DFT results

## orthorhombic SrAuZn2Sn (Imm2, No. 44)
r²SCAN results
volume of the conventional unit cell (Z = 2): 223.6 Å³

## orthorhombic Ta3W14In2Se (Amm2, No. 38)
r²SCAN results
volume of the conventional unit cell: 703.6 Å³
number of formula units Z: 2

## Cr2GeC MAX phase (P63/mmc)
HSE results
volume of the conventional unit cell (Z = 2): 98.64 Å³
volume per atom: 12.33 Å³

## tetragonal PbCoS2 (P4/nmm, No. 129)
PET-OMat-S (machine-learned potential) results
volume of the conventional unit cell (8 atoms): 159.4 Å³

## Co4Pd3Pt2 (C2/m)
GGA-PBEsol results
volume of the conventional unit cell: 235.1 Å³
number of atoms in the cell: 18

## CaSnO3 (I4/mcm)
r²SCAN results
volume of the conventional unit cell (20 atoms): 252.1 Å³

## Cs2AgTaS4 (Fddd)
GGA-PBE results
volume of the conventional unit cell (Z = 8): 2213 Å³
volume per atom: 34.58 Å³

## trigonal Sr3Au2Zn2Sb4 (P-3m1, No. 164)
r2SCAN+rVV10 results
volume of the conventional unit cell: 302.5 Å³
number of atoms in the cell: 11
volume per atom: 27.50 Å³